Simulation summary

1. orthorhombic CuInHfS4 (Imma, No. 74): r2SCAN electron effective mass along the b axis 0.28 m0, a-axis electron effective mass 0.37 m0, electron effective mass me* along the c direction 0.63 m0
2. monoclinic Na3Ce2PrS6 (C2/m, No. 12): r2SCAN out-of-plane (⊥ ab) electron effective mass m* 1.1 m0, a-axis electron effective mass 1.5 m0, electron effective mass along the b axis 1.5 m0